Simulation summary

* SrPtSb2 (P21/m): r²SCAN+rVV10 second-order elastic constant C11 90.4 GPa, second-order elastic constant C12 49.3 GPa, second-order elastic constant C13 55.4 GPa, second-order elastic constant C22 113 GPa, second-order elastic constant C23 59.6 GPa, second-order elastic constant C33 119 GPa
* Ga₀.₅₆₂₅Al₀.₄₃₇₅As/AlP₀.₃₁₂₅As₀.₆₈₇₅ on a (001) GaAs substrate: HSE06 with spin–orbit coupling conduction band lineup (AlP0.3125As0.6875 measured from Ga0.5625Al0.4375As) -0.424 eV, valence band lineup (Ga0.5625Al0.4375As measured from AlP0.3125As0.6875) 0.438 eV, theoretical band gap of Ga0.5625Al0.4375As 1.916 eV, theoretical band gap of AlP0.3125As0.6875 1.930 eV
* TiFeCo₂ (Fm3̄m): r2SCAN B0 180 GPa
* MgSc₃Ag₂ (P4/mmm), cell parameters taken from MgSc₃Pd₂: r2SCAN (remark: without LO-TO splitting) ω_max(Γ) 296 cm-1
* K₂(OH)Br (P2₁/m), substitutional Cl on the O site: HSE06 transition level ε(0/+) measured from the VBM 3.64 eV, transition level ε(0/+) measured down from the CBM 1.53 eV, transition level ε(-/0) measured from the VBM 3.65 eV, transition level ε(-/0) measured down from the CBM 1.52 eV
* amorphous Ti₁₉Bi₉.₅Pb₉.₅O₆₁.₉: r²SCAN+rVV10 (remark: a learned potential made the glass) volumetric mass density 6.635 g/cc, E 62.5 GPa, mean cationic coordination number ⟨CN⟩ 5.47, avg. bond length 2.173 Å, formation energy per atom -2.45 eV per atom
* Sr₂Ni₅Zn₅ (Cmmm): r2SCAN average volume per atom 16 Å³/atom
* ZnV2S4 (Ima2): r2SCAN c-axis electron effective mass 5.7 m_e, effective mass of electrons along the crystallographic a axis 6.8 m_e, electron m* (∥ b) 10 m_e